We ran vdW-DF-C09 on Ba2IrPtIn4 (space group Amm2) (remark: doubtful) and found that its density of states within about 0.2 eV of the Fermi level is 0.426 states/eV per atom.
We ran DFT (LDA) on the (11-20) facet of hexagonal PtAu3 (space group P-6m2, #187) (5.6 Å slab) and found that its density of states within about 0.2 eV of the Fermi level is 0.498 states/eV per atom.